Simulation summary

Task: estimate the DFT (r2SCAN) result for α-Li3Sb (calculated at 300 K).
Answer: cubic force at classical thermal amplitudes (% of harmonic) 23, four-phonon scattering as a percentage of all scattering of heat-carrying phonons 13 and coherence contribution to lattice thermal conductivity in percent 7

Q: What does hybrid DFT (HSE06) give for BaCeCuTe3 in #63?
A: The theoretical band gap is 1.38 eV.

Q: What does DFT (r2SCAN) give for BaGaAlS4 in #125?
A: The mean atomic volume is 26.0 Å³ per atom.

Task: estimate the r²SCAN+rVV10 result for CdZnSeS in #160.
Answer: bulk modulus 65 GPa

Q: What does DFT (r2SCAN) give for ZnSO4·H2O (11-1) in #15 (O-terminated, with SOH beneath)?
A: The occupied surface-state level above the bulk VBM is 0.73 eV, the offset of the empty surface band minimum below the bulk CBM is 0.13 eV and the half the trace of the surface stress tensor (tensile positive) is 0.5 N/m.

Q: What does MACE-MPA-0 (machine-learned potential) give for Al3BiTe2 in #139?
A: The G_Hill is 26.37 GPa, the E_VRH is 65.92 GPa, the second-order elastic constant C11 is 74.67 GPa, the second-order elastic constant C12 is 41.02 GPa, the second-order elastic constant C13 is 15.62 GPa and the second-order elastic constant C33 is 101.8 GPa.

Task: estimate the SevenNet-0 (machine-learned potential) result for Ta5Mo in #164.
Answer: lowest zone-centre optic mode frequency (negative when imaginary) 69.11 1/cm

Task: estimate the DFT (LDA) result for Rb2K2BeP2 in #166.
Answer: mean atomic volume 31.5 Å³ per atom

Task: estimate the r²SCAN+U result for KMo3O6(PO4)2 in P21/m.
Answer: shear modulus 24.5 GPa, Young's modulus 62.0 GPa, negative ratio of transverse to axial strain 0.27, mass per unit volume 3.68 g cm⁻³, bulk modulus −V(∂P/∂V) 31.0 GPa and universal elastic anisotropy index 5.4

Q: What does r²SCAN+rVV10 give for La3YSe6 in #14?
A: The number of 5d electrons per lanthanum atom in filled states is 1.7, the number of 4f electrons per lanthanum atom in filled states is 0.2, the centroid of the occupied La 4f PDOS (E_VBM = 0) is -1.20 eV, the number of 4d electrons per yttrium atom in filled states is 1.8, the number of 4p electrons per selenium atom in filled states is 4.7 and the centroid of the occupied Se 4p PDOS (E_VBM = 0) is -1.71 eV.

Task: estimate the r²SCAN+rVV10 with HSE06 band edges result for an Al(Ge) center in kesterite-type Cu2ZnGeTe4 (under the most favorable growth conditions for the defect).
Answer: E_form at the VBM (q = 0) 0.33 eV and E_form at the VBM (q = -1) 0.35 eV

Task: estimate the DFT (r2SCAN) result for ZrAl2Si in #139.
Answer: formation energy -0.47 eV/atom